According to PET-MAD-S 1.6 (machine-learned potential), hP12-WB2 [P63/mmc] has a unit cell volume of 109.4 Å³, a number of atoms in the cell of 12 and a volume per atom of 9.119 Å³.

According to LDA, Sr₄Bi₃ [I4̄3d, #220] has a volume of the conventional unit cell of 972.8 Å³ and a number of formula units Z of 4.

According to r2SCAN+SOC, Cd₂HgBeS₄ [Pmm2, #25] has a unit cell volume of 177.4 Å³ and a number of atoms in the cell of 8.

At the r2SCAN+rVV10 level, Cs₃AsS₄ [Pnma, #62] shows a volume of the unit cell of 1086 Å³, a number of atoms in the cell of 32 and a volume per atom of 33.94 Å³.

According to MS-PBEl, TiPdCuIn [F4̄3m, #216] has a cell volume (Z = 4) of 251.4 Å³ and a volume per atom of 15.71 Å³.

According to r2SCAN+rVV10, NbIn [P4/mmm, #123] has a cell volume V of 38.48 Å³ and a number of formula units Z of 1.

According to BLYP, ZrTiCu₂Si₄ [P4mm, #99] has a conventional cell volume of 124.8 Å³, a number of formula units Z of 1 and a volume per atom of 15.60 Å³.

According to LDA, Ge₃PbC₄ [Pm, #6] has a unit-cell volume (8 atoms) of 114.5 Å³.

According to revTPSS, GeTe3 [P4/mmm] has a unit-cell volume (4 atoms) of 117.8 Å³.

According to HSE06, Mg2Hg3Zn3S8 [P3m1] has a volume of the unit cell (16 atoms) of 365.5 Å³ and a volume per atom of 22.85 Å³.

At the r2SCAN+SOC level, Ti₂Nb₄C₃ [P3̄m1, #164] shows a volume of the unit cell (Z = 1) of 123.8 Å³.

At the PBEsol level, YMn₂H [C2/m, #12] shows a unit cell volume of 203.2 Å³ and a number of formula units Z of 4.

At the r2SCAN level, CeNCl [P4/nmm, #129] shows a cell volume of 109.0 Å³ and a number of formula units Z of 2.

At the PBEsol level, Sr2As [I4/mmm] shows a unit cell volume of 378.6 Å³ and a number of formula units Z of 4.

At the r2SCAN+rVV10 level, C₈H₈Cl₂CuNO₂ [P1̄, #2] shows a unit cell volume (Z = 2) of 474.3 Å³.

According to r2SCAN, Rb₂PbTe₂ [Ibam, #72] has a cell volume V (Z = 4) of 944.4 Å³ and a volume per atom of 47.22 Å³.